r²SCAN gives orthorhombic RuRhPt (space group Imm2, No. 44) an energy above hull of 29 meV/atom, a cohesive energy of 5.82 eV/atom, a states at Fermi level of 1.06 per eV per atom, an unenhanced Sommerfeld coefficient of 7.53 mJ/(mol K²), a density of 15.64 g/cm³ and a formation energy with spin-orbit coupling of -0.012 eV/atom.